Simulation summary

A Cr atom occupying a Li lattice site (CrLi) in In2Li2SiSe6 (space group Cc) (site 4a at 0 0.1 0) was studied in r2SCAN+rVV10 with HSE06 band edges, where its (2+/1+) level relative to the valence band maximum equals 0.25 eV, its (2+/1+) level's depth below the conduction band minimum equals 2.21 eV, its (1+/0) level relative to the valence band maximum equals 1.71 eV and its (1+/0) level's depth below the conduction band minimum equals 0.75 eV.
Within r2SCAN+rVV10, the (10-11) surface of K2Sb2Te3 (space group R-3m) (remark: perhaps lowered by a distortion) is found to have a surface energy γ of 0.0 J/m^2.